Simulation summary

* Ba4ThHf3O12 in P4/mnc, tetragonal: hybrid DFT (HSE06) density 8.09 g/cm³, energy above competing phases 52 meV/atom